Q: What does r2SCAN+rVV10 give for VNi2S6 [C2/m] (remark: another spin order may be lower)?
A: The total magnetic moment is 1.05 μB/formula unit.

Q: What does vdW-DF-cx give for BaSrRu2O6 [Fm-3m] (remark: another spin order may be lower)?
A: The total magnetic moment is 2.87 μB/formula unit.

Task: estimate the DFT (r2SCAN) result for CaTcF6 [P312].
Answer: total magnetic moment 0.00 μB/formula unit

Q: What does r2SCAN+SOC give for ScCo2Pb [Fm-3m] (remark: another spin order may be lower)?
A: The total magnetic moment is 1.58 μB/formula unit.

Q: What does r2SCAN+U give for AgNiF4 [P21/c]?
A: The total magnetic moment is 0.00 μB/formula unit.

Task: estimate the DFT (r2SCAN) result for Li2Ti4N5 [C2/m].
Answer: total magnetic moment 0.00 μB/formula unit

Q: What does DFT (r2SCAN) give for Li5AuB6C6 [R-3m]?
A: The total magnetic moment is 0.00 μB/formula unit.

Q: What does DFT (r2SCAN) give for ZrTiMn2 [Fm-3m]?
A: The total magnetic moment is 3.8 μB/formula unit.

Q: What does DFT (r2SCAN) give for BaTc2As2 [I4/mmm] (remark: the magnetic order is undecided)?
A: The total magnetic moment is 1.70 μB/formula unit.

Q: What does DFT (r2SCAN) give for K2CrTcO6 [Fm-3m]?
A: The total magnetic moment is 0.00 μB/formula unit.

Q: What does r2SCAN+U give for Mn13O16(PO4)2 [I212121]?
A: The total magnetic moment is 53.00 μB/formula unit.

Q: What does r2SCAN+rVV10 give for Rb3In10Sb7 [Cc]?
A: The total magnetic moment is 0.00 μB/formula unit.

Q: What does DFT (r2SCAN) give for Ti3As2 [Pnma]?
A: The total magnetic moment is 0.00 μB/formula unit.

Q: What does DFT (r2SCAN) give for Sc6N5 [C2/m]?
A: The total magnetic moment is 0.00 μB/formula unit.

Q: What does r2SCAN+rVV10 give for La3NTe3 [P-1]?
A: The total magnetic moment is 0.00 μB/formula unit.

Q: What does DFT (LDA) give for CuMnSb [I-4m2]?
A: The total magnetic moment is 0.00 μB/formula unit.

Task: estimate the DFT (r2SCAN) result for SrRhSiN [P4/nmm].
Answer: total magnetic moment 0.00 μB/formula unit

Task: estimate the r2SCAN+rVV10 result for RbIn3S5 [P2/m].
Answer: total magnetic moment 0.00 μB/formula unit

Q: What does DFT (r2SCAN) give for TaMn3Ni12 [Im-3m]?
A: The total magnetic moment is 16.63 μB/formula unit.

Q: What does r2SCAN+rVV10 give for AgInSnSe2S2 [Imma]?
A: The total magnetic moment is 0.00 μB/formula unit.

Q: What does DFT (r2SCAN) give for Zr3N2 [R-3c]?
A: The total magnetic moment is 0.00 μB/formula unit.

Task: estimate the DFT (r2SCAN) result for TaVO5 [P4/n].
Answer: total magnetic moment 0.00 μB/formula unit

Task: estimate the r2SCAN+rVV10 result for Na3GdF6 [P21/m] (remark: the magnetic order is undecided).
Answer: total magnetic moment 0.00 μB/formula unit

Q: What does DFT (r2SCAN) give for Mo5P6 [P-62m]?
A: The total magnetic moment is 0.00 μB/formula unit.